## Ir3TaO8 [Immm, No. 71]
DFT-r2SCAN results
shear modulus G: 91.7 GPa
elastic modulus: 248 GPa

## Zr2CuSb3 [P-4m2]
r²SCAN+rVV10 results
shear modulus G: 50 GPa
elastic modulus: 128 GPa

## CaRh2Sn2 [I4/mmm, No. 139]
DFT-r2SCAN results
shear modulus G: 34.7 GPa
elastic modulus: 92.5 GPa
Poisson's ratio (μ): 0.33
density ρ: 7.40 g/cc
K: 91.6 GPa
universal anisotropy factor A_U: 0.27

## CsVBr3 [P63/mmc]
r²SCAN+U+rVV10 results
shear modulus G: 9.6 GPa
elastic modulus: 24.8 GPa
Poisson's ratio (μ): 0.29
density ρ: 4.54 g/cc
K: 19.6 GPa
universal anisotropy factor A_U: 1.3